compound; symmetry; theory; result
Mg2Hg2SeTe3; P3m1, no. 156; GGA-PBEsol; "volume of the unit cell 260.4 Å³; number of atoms in the cell 8; volume per atom 32.54 Å³"
Ba2Mg5Pb3; Ibam; r2SCAN meta-GGA; cell volume (Z = 4) 1230 Å³